According to MACE-MPA-0 (machine-learned potential), Cu₅Co₆Ga intermetallic (space group Cmmm, #65) has a volume of the unit cell of 277.2 Å³ and a number of atoms in the cell of 24.
According to HSEsol, the lithium cadmium indium selenide LiCd₂InSe₄ (space group Cm, #8) has a volume of the unit cell of 428.3 Å³, a number of formula units Z of 2 and a volume per atom of 26.77 Å³.
At the HSE06 level, Ga₆P₄SbAs (space group C222, #21) shows a volume of the unit cell of 530.2 Å³ and a number of atoms in the cell of 24.
According to PBE, costibite CoSbS (space group Pmn21) has a volume of the unit cell (Z = 2) of 105.7 Å³ and a volume per atom of 17.62 Å³.
At the PET-OMat-S (machine-learned potential) level, Cu3Au-type Ir₃Zr shows a volume of the unit cell (Z = 1) of 62.91 Å³ and a volume per atom of 15.73 Å³.
According to r²SCAN, Zr₈S₁₃Cl (space group R3, #146) has a volume of the unit cell (hexagonal axes, 66 atoms) of 1470 Å³ and a volume per atom of 22.27 Å³.
According to PBEsol, Pb₄Si₄Ge₃C₅ (space group Imm2, #44) has a volume of the unit cell (32 atoms) of 591.6 Å³.
According to AM05, Mg₄In₃Cd intermetallic (space group P4/mmm, #123) has a volume of the unit cell of 177.9 Å³, a number of formula units Z of 1 and a volume per atom of 22.23 Å³.
At the PET-MAD-S 1.6 (machine-learned potential) level, SnPbGePAs (space group P1, #1) shows a volume of the unit cell of 134.7 Å³ and a number of formula units Z of 1.
At the PBEsol0+SOC level, SnGa₂Al₂Sb₂Te (space group C2, #5) shows a volume of the unit cell of 460.8 Å³ and a number of atoms in the cell of 16.
According to PET-OMat-S (machine-learned potential), ZrNbTaHfO₈ (space group Cmm2, #35) has a volume of the unit cell of 303.0 Å³, a number of formula units Z of 2 and a volume per atom of 12.63 Å³.
At the PBEsol level, CeNiAl intermetallic (space group P6̄2m, #189) shows a volume of the unit cell of 160.1 Å³ and a number of atoms in the cell of 9.
According to optB88-vdW, C₁₄H₂₀MnN₂S₁₀ (space group P1̄, #2) has a volume of the unit cell of 589.2 Å³, a number of atoms in the cell of 47 and a volume per atom of 12.54 Å³.
According to Stillinger-Weber (force field), ordered ZnS₀.₅Se₀.₅ (space group Cm, #8) has a volume of the unit cell (16 atoms) of 343.1 Å³ and a volume per atom of 21.45 Å³.
According to r²SCAN, the radium chromium fluoride RaCrF₆ (space group R3̄m, #166) has a volume of the unit cell (hexagonal axes) of 351.5 Å³ and a number of atoms in the cell of 24.
At the r²SCAN level, the magnesium zinc arsenide Mg₂ZnAs₂ (space group P3m1, #156) shows a volume of the unit cell of 99.75 Å³, a number of atoms in the cell of 5 and a volume per atom of 19.95 Å³.